DFT results

## Ba8SrPd4 [C2/m]
r²SCAN results
elastic tensor component C44: 9.4 GPa
elastic tensor component C55: 4.9 GPa
elastic tensor component C66: 7.0 GPa
elastic tensor component C15: 0.8 GPa
elastic tensor component C25: 2.9 GPa
elastic tensor component C35: -0.6 GPa

## CaIr2Al9 [I41/amd]
r²SCAN results
plasma frequency ω_p: 2.58 eV
rms band velocity at the Fermi level: 3.37 ×10⁵ m/s
ρ·λ: 27.3 ×10⁻¹⁶ Ω m²
ħω_p,min: 2.14 eV
maximum plasma energy ħω_p: 3.29 eV
ρ × λ (best axis): 17.6 ×10⁻¹⁶ Ω m²